Computed values

Task: estimate the r²SCAN result for monoclinic ordered LaHf0.5Zr0.5P2 (space group P2/m) (remark: metallic, and in good metals electrons carry most of the heat).
Answer: ratio of bulk to shear moduli (K/G) 1.63, compressional wave velocity 5.57 km s⁻¹, shear wave velocity 3.23 km s⁻¹, average speed of sound 3.59 km s⁻¹, Debye temperature (ΘD) 380 K and minimum lattice thermal conductivity κ_min 0.85 W/m·K